First-principles data

Formula	Symmetry	Theory	Remark	Net magnetic moment [μB/formula unit]
Ca5Zn3	#140	r2SCAN	-	0.41
Tl2MnAlF7	#74	r2SCAN	-	0.00
InSb	#129	r2SCAN	-	0.00
spinel MnGa2O4	-	PBEsol	not the ground state	5.00
κ-Co3AlC	#221	r2SCAN	-	2.87
lautite (CuAsS)	-	r²SCAN+rVV10	-	0.00
K5Na(IO3)6	#1	r2SCAN	-	0.00
KCuHfS3	Cmcm	r2SCAN	-	0.00
Pa2NpO6	P-3m1	r²SCAN+U	-	5.00
CaMnSbH	#129	PBEsol	not the ground state	1.97
Re3SnAs6	#139	r²SCAN+rVV10	-	0.00
Mn7As8	Fm-3m	r2SCAN	-	25.38
Ba2ReCrO6	I4/mmm	PBE+U	-	0.00
Zr3Fe	#12	r2SCAN	-	0.00
ScMgAl	#194	r2SCAN	-	0.00
L12 MnPd3	#221	PBE	other calculations of this phase find no net moment	4.52
Ti3Co5Al2	P4/mmm	PBEsol	another spin order may be lower	2.09
Rb3Cr2PuSe6	#12	r²SCAN+rVV10	-	11.00
KTaMoO6	#9	r2SCAN	-	0.00
BaSb	#12	r2SCAN	-	0.00
CrFe3Ge8	C222	PBEsol	another spin order may be lower	4.06
Hg2SnCl6	#82	r²SCAN+rVV10	-	0.00
FrRbMnF5	#47	AK13	-	0.00
Sr3Pb3Fe2O12	R3	r²SCAN+U	-	0.00